Tl3NpSn2S6 (C2/m)
functional: hybrid DFT (HSE06)
computed band gap: 0.00 eV

tetragonal Ba5Bi2O2 (P4/mmm, #123)
functional: hybrid DFT (HSE06)
computed band gap: 0.72 eV

trigonal Ti2NbO6 (P-31m, #162)
functional: hybrid DFT (HSE06)
computed band gap: 1.09 eV

orthorhombic AlO(NO3) (Cmcm, #63)
functional: r2SCAN+rVV10
computed band gap: 3.56 eV